DFT results

CaZn2O3 (P3m1) was studied in DFT (PBEsol), where its calculated E_gap equals 1.2 eV.

NaAlTeS (Cc, no. 9) was studied in r2SCAN+rVV10, where its CBM effective mass equals 0.28 m_0.

A (110) slab of HfTi2AlN (Cmcm, no. 63) (8.9 Å film) was studied in SG4 (remark: doubtful: it includes the strain energy of another functional's geometry), where its surface formation energy equals 2.6 J/m^2.

Within WC, Au2CuIn4 (C2/m, no. 12) (at 1 GPa) is found to have a density of states within about 0.2 eV of the Fermi energy of 0.363 states/eV per atom.

Within DFT (r2SCAN), CaLa2Cu2Al7 (R-3m, no. 166) is found to have a Fermi-level density of states of 0.40 per eV per atom.

A native scandium interstitial in thortveitite (Sc2Si2O7) (in the growth that favours it most) was studied in r2SCAN with HSE06 band edges (remark: further charges may be stable), where its defect formation energy at mid-gap equals 1.37 eV.

Sc3SbSe2Te4 (Pm, no. 6) was studied in HSE06+D3, where its calculated lowest direct band-gap energy E_dir equals 1.269 eV and its median photon energy of the optical transitions equals 4.056 eV.

Within r2SCAN+rVV10, Ta2NbSe4S2 (P3m1, no. 156) is found to have a magnetisation μ_0M of 0.14 T and a degree of spin polarisation at the Fermi energy of -44 %.

Within HSE06 + SOC, mobile electrons in glaserite K1.5Na0.5SO4 is found to have a peak τ-scaled power factor σS²/τ at 300 K of 3.0 ×10¹⁰ W/(m K² s), a peak τ-scaled power factor σS²/τ at 600 K of 8.3 ×10¹⁰ W/(m K² s) and a peak τ-scaled power factor σS²/τ at 900 K of 15 ×10¹⁰ W/(m K² s).

Mn2Si (P63/mmc) was studied in DFT (r2SCAN), where its spectral reflectance R(λ) at 450 nm equals 48 %, its spectral reflectance R(λ) at 550 nm equals 50 %, its spectral reflectance R(λ) at 633 nm equals 52 % and its spectral reflectance R(λ) at 650 nm equals 53 %.

Within DFT (r2SCAN), a (11-20) slab of MgLa2MnO6 (R-3, no. 148) (5.5 Å film) is found to have a calculated E_gap of 1.6 eV.

Within r2SCAN+rVV10, Ta3TeBr4Cl3 (P3m1, no. 156) is found to have a 5d orbital population per Ta atom (occupied states) of 3.7, a centre of gravity of the occupied Ta 5d states with respect to the top of the valence band of -2.63 eV, a 5s orbital population per Te atom (occupied states) of 1.8, a centre of gravity of the occupied Te 5s states with respect to the top of the valence band of -10.84 eV, a 5p orbital population per Te atom (occupied states) of 4.1 and a centre of gravity of the occupied Te 5p states with respect to the top of the valence band of -2.40 eV.

Within r2SCAN+rVV10 shifted to the HSE06 gap, Cs2KInAs2 (Ibam, no. 72) is found to have a calculated energy difference ΔE (absorption onset minus band gap) of 0.28 eV, a direct absorption edge (α = 10 μm⁻¹) of 2.34 eV, an optical absorption coefficient for vertical transitions at a wavelength of 589 nm of 5.5 per μm and an ideal solar conversion efficiency of a 0.5 micron thick PV cell without phonon-assisted absorption of 23.7 %.

Within r2SCANh, K2Te (Fm-3m, no. 225) is found to have a calculated direct band gap of 3.11 eV.

Ba2Pt6InGe (C2/m, no. 12) was studied in DFT (r2SCAN), where its average volume per atom equals 23 Å³ per atom.

Fe3Ni4 (I4/mmm, no. 139) was studied in DFT (r2SCAN), where its mean atoms-in-molecules (AIM) charge on Fe equals 0.32 e and its mean atoms-in-molecules (AIM) charge on Ni equals -0.24 e.